First-principles data

According to HSE06, the (100) surface of BaInNbO5 (C2/c) (terminated by O over O and BaInNbO, from the bulk band edges) has a surface electron affinity χ of 2.9 eV.
At the r2SCAN level, LaHf27Zr26N54 (P-1) shows a V/N of 12 A^3/atom.